According to MACE-MPA-0 (machine-learned potential), Ga5Sb3N6As2 (space group P3m1) (on the lattice of Ga5Al3N6As2) has a lowest optical phonon at the zone centre (negative if imaginary) of -55.86 cm⁻¹. According to DFT (PBEsol), RbNa2CuSe2 (space group I4mm) has a lowest optical phonon at the zone centre (negative if imaginary) of 23.82 cm⁻¹, a mean electronic relative permittivity of 3.998, an onset of strong absorption (10 per μm) of 3.002 eV, a reflectance at 589 nm of 16.82 %, a refractive index at 589 nm of 2.390 and an extinction coefficient at 589 nm of 0.045. According to HSE06+D3(BJ), HfZrPtS6 (space group P3m1) (+2.25% biaxial strain in the (0001) plane) has a lowest optical phonon at the zone centre (negative if imaginary) of 29.06 cm⁻¹. According to r2SCAN+D3(BJ), W3MoS4Te4 (space group P3m1) (-2% biaxial strain in the (0001) plane) has a lowest optical phonon at the zone centre (negative if imaginary) of 16.02 cm⁻¹. According to BEEF-vdW, YPt2Zn (space group I4/mmm) has a lowest optical phonon at the zone centre (negative if imaginary) of 78.92 cm⁻¹. At the DFT (PBEsol) level, RuAl5 (space group P2/m) shows a lowest optical phonon at the zone centre (negative if imaginary) of 130.7 cm⁻¹. At the DFT (PBEsol) level, Sc3Au2Sn3 (space group P-62m) shows a lowest optical phonon at the zone centre (negative if imaginary) of 69.69 cm⁻¹. According to MACE-MPA-0 (machine-learned potential), NaAuSe2 (space group C2/m) has a lowest optical phonon at the zone centre (negative if imaginary) of 68.12 cm⁻¹. According to PET-OMat-S+D3(BJ) (machine-learned potential), Ba4Au2BiP (space group Pmmm) has a lowest optical phonon at the zone centre (negative if imaginary) of 31.36 cm⁻¹. According to PET-MAD-S 1.6 (machine-learned potential), Cd4MgTe5 (space group Imm2) has a lowest optical phonon at the zone centre (negative if imaginary) of 23.47 cm⁻¹, a mean lattice thermal conductivity at 300 K of 3.939 W/(m K) and a mean lattice thermal conductivity at 300 K with a single isotope of each element of 3.993 W/(m K). According to r2SCAN meta-GGA, CsRb2Au3Sb2 (space group R-3m) (on the lattice of CsRb2Au3As2) has a lowest optical phonon at the zone centre (negative if imaginary) of 30.68 cm⁻¹, a mean electronic relative permittivity of 8.318 and a long-wavelength refractive index (mean over directions) of 2.884. At the r2SCAN meta-GGA level, TiSi2C3 (space group P63mc) (+1% uniaxial strain along [0001]) shows a lowest optical phonon at the zone centre (negative if imaginary) of 56.12 cm⁻¹, a mean lattice thermal conductivity at 300 K of 125.4 W/(m K), a lattice thermal conductivity across the c axis at 300 K of 161.4 W/(m K), a lattice thermal conductivity along the c axis at 300 K of 53.28 W/(m K) and a mean lattice thermal conductivity at 300 K with a single isotope of each element of 141.2 W/(m K).